DFT results

r²SCAN+rVV10 predicts that C20H18N2O8 (space group P-1) has an energy separation between the two highest valence bands of 0.00 eV.

r²SCAN+rVV10 gives intermetallic Sm<sub>3</sub>Au<sub>3</sub>Bi<sub>4</sub> (space group I-43d) an energy separation between the two highest valence bands of 0.00 eV.

r²SCAN+rVV10 predicts that Sn<sub>3</sub>PoS<sub>8</sub> (space group R-3m) has an energy separation between the two highest valence bands of 0.40 eV.

DFT (r2SCAN) gives ZnSi23 (space group Pm-3n) an energy separation between the two highest valence bands of 0.00 eV.